Simulation summary

Formula  Symmetry  Functional  Result
Rh3Al  Pm-3m  GGA-PBEsol  cell volume 54.07 Å³; number of formula units Z 1
La3GaTe6  Cmc21  r2SCAN+rVV10  cell volume (40 atoms) 1430 Å³
SrAg5Se4  Immm, orthorhombic  r²SCAN  cell volume 483.2 Å³; number of formula units Z 2
Sn4SSeTe6  P3m1, trigonal  rev-vdW-DF2  cell volume 354.9 Å³; number of formula units Z 1
InGa2TeSe2  P3m1  rev-vdW-DF2  cell volume (Z = 2) 341.0 Å³
CClN  R3m, rhombohedral  r2SCAN+D3(BJ)+SOC  cell volume (hexagonal axes) 175.5 Å³; number of formula units Z 3
TaSbSe5  I4mm  PET-OMAD-S (machine-learned potential)  cell volume (14 atoms) 624.5 Å³
MnP-type NiGe  -  GGA-PBEsol  cell volume 105.0 Å³; number of formula units Z 4; volume per atom 13.12 Å³
ZrTi4N6  C2/m, monoclinic  GGA-PBEsol  cell volume (22 atoms) 229.0 Å³; volume per atom 10.41 Å³
TiSn5In2O2  I4/mmm, tetragonal  r²SCAN  cell volume (20 atoms) 459.2 Å³; volume per atom 22.96 Å³
Sr5Cr5O14  R-3m, rhombohedral  r2SCAN+U  cell volume (hexagonal axes, 72 atoms) 905.8 Å³
FeSc2S4  Fd-3m, cubic  r²SCAN  cell volume (Z = 8) 1158 Å³